{"compound": "PbI2", "space_group": "Pnma", "method": "r2SCAN+rVV10", "cell volume (Z = 4) [Å³]": 519.4}
{"compound": "HfTaN3", "space_group": "Pnma", "method": "r²SCAN", "cell volume [Å³]": 211.2, "number of atoms in the cell": 20}
{"compound": "InGaNAs", "space_group": "R3m, No. 160", "method": "PBEsol", "cell volume (hexagonal axes, 12 atoms) [Å³]": 225.6}
{"compound": "MoGeSi", "space_group": "P4/nmm", "method": "r²SCAN", "cell volume [Å³]": 89.94, "number of formula units Z": 2, "volume per atom [Å³]": 14.99}